First-principles data

Task: estimate the r2SCAN+rVV10 result for BaHgTe2 (space group R-3m).
Answer: formation enthalpy -0.95 eV atom⁻¹

Q: What does DFT (PBE) give for zinc-blende aluminum monophosphide (space group F-43m, #216)?
A: The formation enthalpy is -0.64 eV atom⁻¹.
When AlP (F-43m) is measured, the formation enthalpy is -39.8 kcal/mol, or -0.863 eV/atom (298 K).

Q: What does r2SCAN+rVV10 give for HgThTe₄ (space group P4/nbm, #125)?
A: The formation enthalpy is -0.64 eV atom⁻¹.

Task: estimate the HSE06 hybrid DFT result for BaCd(SO₄)₂ (space group R-3m, #166).
Answer: formation enthalpy -1.89 eV atom⁻¹

Task: estimate the r2SCAN+rVV10 result for BiAuBr₆ (space group P-1, #2).
Answer: formation enthalpy -0.44 eV atom⁻¹

Q: What does DFT (PBE) give for ZrTi₃N₂ (space group Amm2, #38)?
A: The formation enthalpy is -1.27 eV atom⁻¹.

Task: estimate the r2SCAN meta-GGA result for MoAs2 (space group C2/m).
Answer: formation enthalpy -0.27 eV atom⁻¹

Task: estimate the DFT (PBE) result for La₂Fe₁₃Si₄ (space group C2/m, #12).
Answer: formation enthalpy -0.24 eV atom⁻¹

Q: What does r2SCAN meta-GGA give for lanthanum titanium trioxide (LaTiO₃) (space group R-3c, #167)?
A: The formation enthalpy is -3.51 eV atom⁻¹.

Q: What does r2SCAN+U give for Cr₂TiVO₈ (space group Imm2, #44)?
A: The formation enthalpy is -2.48 eV atom⁻¹.

Task: estimate the r2SCAN+rVV10 result for Li₂Mn₂OS₂ (space group I4/mmm, #139).
Answer: formation enthalpy -1.45 eV atom⁻¹

Task: estimate the r2SCAN meta-GGA result for indium orthoniobate (InNbO₄) (space group P2/c, #13).
Answer: formation enthalpy -2.51 eV atom⁻¹